* Ca$_{2}$RhZn$_{3}$ (R$\bar{3}$m, rhombohedral): HSE06 hybrid DFT cell volume V (hexagonal axes) 345.5 Å³, number of atoms in the cell 18
* Co$_{3}$Ni$_{4}$ZnGa$_{4}$ (P$\bar{3}$m1, trigonal): r2SCAN meta-GGA cell volume V 282.2 Å³, number of formula units Z 2
* NdCuSb$_{2}$ (P4/nmm, tetragonal): r2SCAN meta-GGA cell volume V 193.0 Å³, number of atoms in the cell 8
* ZnBAsO$_{5}$ (P3$_{1}$21, trigonal): r2SCAN meta-GGA cell volume V 246.1 Å³, number of formula units Z 3